According to r2SCAN+rVV10, Hg3SbI3 (Pm) has an electron effective mass mn* (density of states) of 0.19 m_0, an electron effective density of states (Nc) at 300 K of 2.1e+18 per cm³, an energy offset of the second conduction band from the first of 0.73 eV, a hole effective mass of 0.20 m_0, a mh* (DOS) of 0.60 m_0 and an effective valence band density of states (300 K) of 1.2e+19 per cm³.
According to r2SCAN+rVV10, Rb2NpI4Cl2 (C2/m) has an electron effective mass mn* (density of states) of 11 m_0, an electron effective density of states (Nc) at 300 K of 8.9e+20 per cm³, a splitting between the lowest CB and the next like-spin CB of 0.00 eV, a hole effective mass of 1.6 m_0, a mh* (DOS) of 1.6 m_0 and an effective valence band density of states (300 K) of 5.1e+19 per cm³.
At the r2SCAN meta-GGA level, Zn2GeSiN4 (I-42m) shows an electron effective mass mn* (density of states) of 0.27 m_0, an electron effective density of states (Nc) at 300 K of 3.5e+18 per cm³, an energy offset of the second conduction band from the first of 1.64 eV, a hole effective mass of 1.5 m_0, a mh* (DOS) of 3.9 m_0 and an effective valence band density of states (300 K) of 1.9e+20 per cm³.
According to r2SCAN meta-GGA, Ag2H2P2O7 (Fddd) has an electron effective mass mn* (density of states) of 0.50 m_0, an electron effective density of states (Nc) at 300 K of 9e+18 per cm³, an energy offset of the second conduction band from the first of 0.67 eV, a hole effective mass of 6.3 m_0, a mh* (DOS) of 8.4 m_0 and an effective valence band density of states (300 K) of 6.1e+20 per cm³.
At the r2SCAN meta-GGA level, La2CdPtO6 (P21/c) shows an electron effective mass mn* (density of states) of 2.2 m_0, an electron effective density of states (Nc) at 300 K of 8.3e+19 per cm³, an energy offset of the second conduction band from the first of 0.00 eV, a hole effective mass of 2.1 m_0, a mh* (DOS) of 3.6 m_0 and an effective valence band density of states (300 K) of 1.7e+20 per cm³.
According to r2SCAN+rVV10, K3Y3ZrSe8 (R-3m) has an electron effective mass mn* (density of states) of 0.81 m_0, an electron effective density of states (Nc) at 300 K of 1.8e+19 per cm³, an energy offset of the second conduction band from the first of 0.12 eV, a hole effective mass of 0.70 m_0, a mh* (DOS) of 1.6 m_0 and an effective valence band density of states (300 K) of 5.1e+19 per cm³.
According to r2SCAN meta-GGA, CrSbS (P213) has an electron effective mass mn* (density of states) of 3.2 m_0, an electron effective density of states (Nc) at 300 K of 1.4e+20 per cm³, a splitting between the lowest CB and the next like-spin CB of 0.00 eV, an opposite-spin CB edge relative to the overall CB minimum of 0.46 eV, a hole effective mass of 0.87 m_0 and a mh* (DOS) of 3.0 m_0.
At the r2SCAN+rVV10 level, C12H13ClO (Cc) shows an electron effective mass mn* (density of states) of 6.8 m_0, an electron effective density of states (Nc) at 300 K of 4.4e+20 per cm³, an energy offset of the second conduction band from the first of 0.00 eV, a hole effective mass of 7.5 m_0, a mh* (DOS) of 7.7 m_0 and an effective valence band density of states (300 K) of 5.4e+20 per cm³.